First-principles data

We ran r²SCAN+U on ZnNi4O5 [Immm] (at 600 K) and found that its phonon thermal conductivity in the a direction inside one 100 nm grain is 6.5 W/m·K, its lattice contribution to the thermal conductivity along b within one grain of size 100 nm is 5.9 W/m·K and its phonon thermal conductivity in the c direction inside one 100 nm grain is 5.1 W/m·K. When BaSrS2 [P4/nmm] (at 600 K) is calculated with r²SCAN+rVV10, the phonon thermal conductivity in the a direction inside one 100 nm grain is 1.9 W/m·K, the lattice contribution to the thermal conductivity along b within one grain of size 100 nm is 1.9 W/m·K and the phonon thermal conductivity in the c direction inside one 100 nm grain is 1.3 W/m·K. We ran r²SCAN+rVV10 on AlPSe4 [I222] (at 300 K) and found that its phonon thermal conductivity in the a direction inside one 100 nm grain is 6.6 W/m·K, its lattice contribution to the thermal conductivity along b within one grain of size 100 nm is 0.46 W/m·K and its phonon thermal conductivity in the c direction inside one 100 nm grain is 0.64 W/m·K. When RbMgP [P4/nmm] (at 300 K) is calculated with r²SCAN+rVV10, the phonon thermal conductivity in the a direction inside one 100 nm grain is 3.7 W/m·K, the lattice contribution to the thermal conductivity along b within one grain of size 100 nm is 3.7 W/m·K and the phonon thermal conductivity in the c direction inside one 100 nm grain is 1.0 W/m·K. When Y4N2Se2S [C2/m] (at 300 K) is calculated with r2SCAN, the phonon thermal conductivity in the a direction inside one 100 nm grain is 3.5 W/m·K, the lattice contribution to the thermal conductivity along b within one grain of size 100 nm is 6.0 W/m·K and the phonon thermal conductivity in the c direction inside one 100 nm grain is 3.1 W/m·K. We ran r²SCAN+rVV10 on GeTeSe [P1] (at 600 K) and found that its phonon thermal conductivity in the a direction inside one 100 nm grain is 1.9 W/m·K, its lattice contribution to the thermal conductivity along b within one grain of size 100 nm is 0.65 W/m·K and its phonon thermal conductivity in the c direction inside one 100 nm grain is 0.33 W/m·K. We ran r²SCAN+U+rVV10 on InCrF4 [C2/m] (at 300 K) and found that its phonon thermal conductivity in the a direction inside one 100 nm grain is 1.5 W/m·K, its lattice contribution to the thermal conductivity along b within one grain of size 100 nm is 3.4 W/m·K and its phonon thermal conductivity in the c direction inside one 100 nm grain is 0.54 W/m·K. When CdZnGe2As4 [I-4] (at 600 K) is calculated with r2SCAN, the phonon thermal conductivity in the a direction inside one 100 nm grain is 2.5 W/m·K, the lattice contribution to the thermal conductivity along b within one grain of size 100 nm is 2.5 W/m·K and the phonon thermal conductivity in the c direction inside one 100 nm grain is 2.3 W/m·K. When La2O3 [R-3c] (at 600 K) is calculated with r2SCAN, the phonon thermal conductivity in the a direction inside one 100 nm grain is 2.4 W/m·K, the lattice contribution to the thermal conductivity along b within one grain of size 100 nm is 2.4 W/m·K and the phonon thermal conductivity in the c direction inside one 100 nm grain is 1.8 W/m·K. We ran r²SCAN+rVV10 on Ba2HOAt [C2/m] (at 300 K) and found that its phonon thermal conductivity in the a direction inside one 100 nm grain is 0.81 W/m·K, its lattice contribution to the thermal conductivity along b within one grain of size 100 nm is 1.9 W/m·K and its phonon thermal conductivity in the c direction inside one 100 nm grain is 0.72 W/m·K. We ran r2SCAN on Li2BaMg(PO4)2 [P-3] (at 300 K) and found that its phonon thermal conductivity in the a direction inside one 100 nm grain is 2.6 W/m·K, its lattice contribution to the thermal conductivity along b within one grain of size 100 nm is 2.6 W/m·K and its phonon thermal conductivity in the c direction inside one 100 nm grain is 1.7 W/m·K. When beta-FeSe [P4/nmm] (at 300 K) is calculated with r²SCAN+rVV10, the phonon thermal conductivity in the a direction inside one 100 nm grain is 6.2 W/m·K, the lattice contribution to the thermal conductivity along b within one grain of size 100 nm is 6.2 W/m·K and the phonon thermal conductivity in the c direction inside one 100 nm grain is 0.73 W/m·K. We ran r²SCAN+rVV10 on Ba6Te3SeS2 [C2/m] (at 600 K) and found that its phonon thermal conductivity in the a direction inside one 100 nm grain is 1.3 W/m·K, its lattice contribution to the thermal conductivity along b within one grain of size 100 nm is 1.2 W/m·K and its phonon thermal conductivity in the c direction inside one 100 nm grain is 1.4 W/m·K. We ran r2SCAN on Gd2SiO4Te [Pbcm] (at 600 K) and found that its phonon thermal conductivity in the a direction inside one 100 nm grain is 1.2 W/m·K, its lattice contribution to the thermal conductivity along b within one grain of size 100 nm is 1.6 W/m·K and its phonon thermal conductivity in the c direction inside one 100 nm grain is 1.0 W/m·K. We ran r2SCAN on Tb2CuGe4O12 [P-1] (at 600 K) and found that its phonon thermal conductivity in the a direction inside one 100 nm grain is 1.7 W/m·K, its lattice contribution to the thermal conductivity along b within one grain of size 100 nm is 1.9 W/m·K and its phonon thermal conductivity in the c direction inside one 100 nm grain is 1.8 W/m·K. When CaNi(CO3)2 [R-3] (at 600 K) is calculated with r²SCAN+U, the phonon thermal conductivity in the a direction inside one 100 nm grain is 3.2 W/m·K, the lattice contribution to the thermal conductivity along b within one grain of size 100 nm is 3.2 W/m·K and the phonon thermal conductivity in the c direction inside one 100 nm grain is 2.4 W/m·K.